With DFT-HSE06, we obtain for a bismuth–sulfur defect pair (Bi_Si–S_Si) in diamond cubic Si a transition level above valence band (+1/0) of 1.04 eV and a transition level below conduction band (+1/0) of 0.10 eV.